Within r²SCAN, a (100)-oriented surface of orthorhombic TmPt2Si (Pnma) is found to have a specific surface energy of 1.67 J/m^2.
Within r²SCAN+rVV10, gibbsite aluminium hydroxide is found to have a closest O–H contact distance of 0.97 angstrom and a closest Al–O contact distance of 1.82 angstrom.
Within PBEsol, tetragonal ZnRhSi2 (P4/nmm) (+3% uniaxial strain along [010]) is found to have a density of electronic states g(E) within roughly 0.2 eV on either side of the Fermi level of 0.301 states/eV per atom, an elastic strain energy of 4.046 meV atom⁻¹ and a σ_uniaxial (tensile > 0) of 2.386 GPa.
A (001) thin film of RhAsTe (about 12 Å thick, with Sb for the outermost As) was studied in HISS, where its IP equals 5.31 eV.
Within r²SCAN+rVV10, AgScTe2 (R3m) is found to have an energy above the hull (EAH) of 21 meV atom⁻¹, a cohesive energy of 4.01 eV atom⁻¹, a crystal density of 5.89 g/cm³ and an energy of formation including the spin-orbit interaction of -0.902 eV atom⁻¹.
Within r²SCAN+rVV10 with independent particles and G0W0's gap, where absorption reaches 1 per μm, orthorhombic CsGaSb4 (Pnma) (gap: G0W0, wavelength: 589, thickness: 30) is found to have an optical absorption edge taken at α = 1 μm⁻¹ of 1.30 eV.
monoclinic Zr3Ni4As4 (Pm) was studied in r²SCAN, where its crystal density equals 7.56 g/cm³, its energy above the lowest-energy combination of other phases equals 40 meV atom⁻¹, its cohesive energy equals 5.14 eV atom⁻¹ and its total density of states (TDOS) at EF equals 0.20 per eV per atom.
Within r²SCAN, ErPt2Sn (P63/mmc) is found to have a modulus of elasticity in shear of 55.0 GPa, a Young's modulus of elasticity of 147 GPa, a transverse contraction ratio of 0.33, a crystal density of 14.2 g/cm³, a bulk modulus (K) of 145 GPa and an AU of 0.08.
monoclinic Si3CSe8 (C2) was studied in r²SCAN, where its incompressibility equals 20 GPa.
rhombohedral Rb2Mg(SeO3)2 (R-3m) was studied in r²SCAN, where its mean net atomic charge of Rb from Bader analysis equals 0.87 e, its mean net atomic charge of Mg from Bader analysis equals 1.77 e, its mean net atomic charge of Se from Bader analysis equals 1.98 e and its mean net atomic charge of O from Bader analysis equals -1.25 e.
Within r²SCAN, a (010)-oriented surface of orthorhombic Ca3InN3 (Cmcm) (outermost layer In, subsurface Ca2N3) is found to have a displacement of surface indium atoms away from the middle of the slab of -0.34 angstrom.
GaTa3O9 (Pmc21) was studied in r²SCAN, where its formation energy per atom equals -2.81 eV atom⁻¹.